Crystal, Symmetry, Method, Result
AlBP2, "C2/m, #12", PET-MAD-S 1.6 (machine-learned potential), cell volume 234.8 Å³; number of atoms in the cell 16; volume per atom 14.67 Å³
InFeCrO4, R3m, PBE, cell volume (hexagonal axes) 257.0 Å³; number of formula units Z 3; volume per atom 12.24 Å³